Y2ScAlN4 in Cm by MACE-MPA-0 (machine-learned potential) -> volume of the unit cell 198.0 Å³, number of formula units Z 2
orthorhombic Mn₂Co in No. 69 by MACE-MPA-0 (machine-learned potential) -> unit cell volume 130.0 Å³, number of formula units Z 4